NaCaPt$_2$P$_2$ (space group P$\bar{3}$m1, no. 164) was studied in r²SCAN, where its enthalpy of formation equals -0.93 eV atom⁻¹.
bismuth oxysulfide (space group Pnma, no. 62) was studied in r2SCAN+D4, where its enthalpy of formation equals -1.09 eV atom⁻¹.
Within r²SCAN, Li$_2$Y$_3$CuGe$_3$ (space group R3m, no. 160) is found to have an enthalpy of formation of -0.74 eV atom⁻¹.
Within PBEsol, NbGe3 (space group I4/mmm) is found to have an enthalpy of formation of 0.06 eV atom⁻¹.
Within r2SCAN+U+rVV10, CoTe$_2$I$_4$ (space group P2/c, no. 13) is found to have an enthalpy of formation of -0.10 eV atom⁻¹.
Within PBE, sodium cyanate (space group I$\bar{4}$, no. 82) is found to have an enthalpy of formation of -0.91 eV atom⁻¹.
Ca$_3$SrNb$_2$O$_9$ (space group P$\bar{3}$m1, no. 164) was studied in MACE-MPA-0 (machine-learned potential), where its enthalpy of formation equals -2.88 eV atom⁻¹.
Li2Ag4O3 (space group C2/m) was studied in r²SCAN, where its enthalpy of formation equals -0.79 eV atom⁻¹.
NaBi2InO6 (space group R3) was studied in r²SCAN, where its enthalpy of formation equals -1.38 eV atom⁻¹.
sodium fluoborate (space group Pmn2$_1$, no. 31) was studied in r²SCAN, where its enthalpy of formation equals -3.17 eV atom⁻¹. In experiments on NaBF4 (Cmcm), the formation enthalpy is -1844.7 kJ/mol (298 K).
Within PBEsol, ZrGaAl$_2$ (space group I4/mmm, no. 139) is found to have an enthalpy of formation of -0.52 eV atom⁻¹.
Y$_2$HgS$_4$ (space group Fd$\bar{3}$m, no. 227) was studied in r²SCAN, where its enthalpy of formation equals -1.77 eV atom⁻¹.